## tetragonal Cs2AuI (P4/mmm, #123)
DFT (PBEsol) results
conventional cell volume (Z = 1): 165.3 Å³
volume per atom: 41.32 Å³

## Nb5Te4 (I4/m)
DFT (r2SCAN) results
cell volume V: 399.4 Å³
number of formula units Z: 2
volume per atom: 22.19 Å³

## orthorhombic SnPbSi2O8 (Cmm2, #35)
DFT-LDA results
volume of the conventional unit cell (Z = 2): 243.2 Å³

## alpha-ZrPt
r²SCAN+D3 results
volume of the conventional unit cell (Z = 4): 151.0 Å³

## Pb4SeTe3 (Cmmm)
AM05 results
unit cell volume: 518.4 Å³
number of formula units Z: 2

## wurtzite AlAs
DFT-LDA results
unit cell volume (Z = 2): 89.50 Å³
volume per atom: 22.38 Å³

## tetragonal Li2BaAsP (I4mm, #107)
vdW-DF-C09 results
cell volume: 206.8 Å³
number of formula units Z: 2
volume per atom: 20.68 Å³

## cubic CrF3 (Fd-3m, #227)
DFT (r2SCAN) results
conventional cell volume (64 atoms): 1048 Å³

## Chevrel-phase Mo3Se4
DFT (r2SCAN) results
unit cell volume (hexagonal axes): 931.6 Å³
number of formula units Z: 6

## cubic RbPdCl3 (Pm-3m, #221)
r²SCAN+rVV10 results
cell volume: 119.9 Å³
number of atoms in the cell: 5
volume per atom: 23.99 Å³

## FrPtH2 (Cmcm)
hybrid DFT (HSE06) results
volume of the conventional unit cell: 386.1 Å³
number of formula units Z: 4

## hexagonal KAg4In6 (P-6m2, #187)
PET-OMAD-S (machine-learned potential) results
cell volume (11 atoms): 254.4 Å³